First-principles data

SnSe2 (I-42d) / DFT-r2SCAN / cell volume V (12 atoms): 389.9 Å³